Crystal & Symmetry & Method & Result \\
\hline
Sc3ZrSn2N2 & P3m1, no. 156 & r2SCAN & D(E_F) with spin-orbit interaction 0.37 per eV per atom \\
HfTi6Mn2 & C2/m, no. 12 & r2SCAN & D(E_F) with spin-orbit interaction 0.85 per eV per atom; atomisation energy per atom including spin-orbit effects 4.53 eV per atom \\
CsCdSb & P4/nmm, no. 129 & r2SCAN+rVV10 & D(E_F) with spin-orbit interaction 0.09 per eV per atom \\
Fe2Pt9Zn & P4/mmm, no. 123 & r2SCAN & D(E_F) with spin-orbit interaction 0.78 per eV per atom; atomisation energy per atom including spin-orbit effects 5.06 eV per atom \\
MoCrIr6 & P-6m2, no. 187 & r2SCAN & D(E_F) with spin-orbit interaction 0.65 per eV per atom \\
Rh3IrPt4 & C2/m, no. 12 & r2SCAN & D(E_F) with spin-orbit interaction 1.38 per eV per atom; atomisation energy per atom including spin-orbit effects 5.33 eV per atom \\
Tl8Po3 & C2/m & r2SCAN+rVV10 & D(E_F) with spin-orbit interaction 0.35 per eV per atom \\
Cs2CuI3Br & Immm & r2SCAN+rVV10 & D(E_F) with spin-orbit interaction 0.36 per eV per atom \\
PrPt2B2C & I4/mmm, no. 139 & r2SCAN & D(E_F) with spin-orbit interaction 0.34 per eV per atom \\
Y3PtAl3Ge2 & P-62m, no. 189 & r2SCAN & D(E_F) with spin-orbit interaction 0.44 per eV per atom \\
PtCu7Zn4 & P-1, no. 2 & r2SCAN & D(E_F) with spin-orbit interaction 0.31 per eV per atom; atomisation energy per atom including spin-orbit effects 3.32 eV per atom \\
Cr2IrTe6 & C2/m, no. 12 & r2SCAN+rVV10 & D(E_F) with spin-orbit interaction 0.51 per eV per atom \\
ThInH & Cmcm & r2SCAN & D(E_F) with spin-orbit interaction 0.30 per eV per atom \\
Rb3Ce2HfSe6 & C2/m, no. 12 & r2SCAN+rVV10 & D(E_F) with spin-orbit interaction 0.50 per eV per atom \\
CaHfAu4 & P4/mmm, no. 123 & r2SCAN & D(E_F) with spin-orbit interaction 0.35 per eV per atom \\
La2RuSn4 & Amm2, no. 38 & r2SCAN & D(E_F) with spin-orbit interaction 0.70 per eV per atom \\
La2Pd12Sb7 & P-3, no. 147 & r2SCAN & D(E_F) with spin-orbit interaction 0.33 per eV per atom \\
Sr3Ta2O7 & I4/mmm & r2SCAN & D(E_F) with spin-orbit interaction 0.20 per eV per atom \\
Sc2Hf6Zr & C2/m, no. 12 & r2SCAN & D(E_F) with spin-orbit interaction 0.83 per eV per atom; atomisation energy per atom including spin-orbit effects 5.50 eV per atom \\
ordered Hg0.5Cd0.5Te & P3m1, no. 156 & r2SCAN+rVV10 & D(E_F) with spin-orbit interaction 0.006 per eV per atom \\
BaSr3Pt & Pmn21, no. 31 & r2SCAN+rVV10 & D(E_F) with spin-orbit interaction 0.59 per eV per atom \\
Ag5PTe2S4 & Amm2 & r2SCAN & D(E_F) with spin-orbit interaction 0.05 per eV per atom \\
CaAu2Zn3 & P6/mmm & r2SCAN & D(E_F) with spin-orbit interaction 0.37 per eV per atom \\
Y8SiTe4S3 & R-3m, no. 166 & r2SCAN+rVV10 & D(E_F) with spin-orbit interaction 0.40 per eV per atom \\